Compound & Symmetry & Theory & Electrical resistivity of a square nanowire 8 nm wide at room temperature (r2SCAN, with any SOC correction) [uOhm cm] & r2SCAN Drude scattering time τ of electrons at room temperature, including any SOC correction [fs] & ρ$_{ph}$(77 K) from Ziman's formula (r2SCAN, with any SOC correction) [uOhm cm] & r2SCAN plasma energy including any spin-orbit correction [eV] & d ln ρ$_{e}$-ph/dT at room temperature (r2SCAN, SOC-corrected where applicable) [% per K] & Resistivity anisotropy ρ$_{max}$/ρ$_{min}$ (r2SCAN, with any spin-orbit correction) \\
\hline
tetragonal ScCdIn$_{2}$ & P4/mmm & r²SCAN & 25.8 & 17.9 & 1.73 & 5.27 & 0.355 & 1.09 \\